First-principles data

* Y2RuZn3 [P63/mmc]: DFT (r2SCAN) unit cell volume (12 atoms) 217.9 Å³, volume per atom 18.16 Å³
* dilithium peroxide (Li2O2) [Pmmn]: DFT (r2SCAN) unit cell volume (8 atoms) 64.56 Å³
* ZrCu2SiGe [Cmcm]: DFT (LDA) unit cell volume 286.3 Å³, number of atoms in the cell 20, volume per atom 14.32 Å³
* Ba2ScRuO6 [Fm-3m]: SevenNet-0 (machine-learned potential) (remark: not the ground state) unit cell volume (40 atoms) 558.0 Å³, volume per atom 13.95 Å³
* arsenic (As) [C2/m]: rVV10 (remark: doubtful: it relaxed to a cell whose proportions differ from the given one's by over 8%) unit cell volume (4 atoms) 95.36 Å³
* TiNbAl2 [P4/mmm]: DFT (r2SCAN) unit cell volume (4 atoms) 65.12 Å³, volume per atom 16.28 Å³
* NaSc3HgSb4 [P-43m]: DFT-PBE unit cell volume 305.8 Å³, number of atoms in the cell 9
* Ni2AgGa2 [P-3m1]: PET-OMat-S (machine-learned potential) unit cell volume (5 atoms) 75.01 Å³
* Ir5CuAl4 [P4/mmm]: r²SCAN-L unit cell volume (Z = 1) 134.8 Å³
* TlC2O2 [Fmm2]: r²SCAN+rVV10 unit cell volume 659.2 Å³, number of formula units Z 8, volume per atom 16.48 Å³
* CaAgBi [P6_3mc]: WC unit cell volume (6 atoms) 155.4 Å³
* LiBaN [P4_2/mmc]: DFT-PBEsol unit cell volume (Z = 2) 120.6 Å³
* Mg3NCl2I [Pm]: MACE-MPA-0 (machine-learned potential) unit cell volume 166.3 Å³, number of formula units Z 1
* cubic perovskite lanthanum cobalt oxide: PET-OMat-S (machine-learned potential) unit cell volume 56.60 Å³, number of atoms in the cell 5
* columbite-(Mn) (manganese(II) niobate): PBE+U unit cell volume 439.9 Å³, number of atoms in the cell 36
* MgHg3STe3 [Amm2]: hybrid DFT (HSE06) unit cell volume 518.4 Å³, number of atoms in the cell 16